Simulation summary

Calculations on InCuHfSe3 in P21/m with DFT-PBEsol yield a unit cell volume of 276.9 Å³ and a number of formula units Z of 2.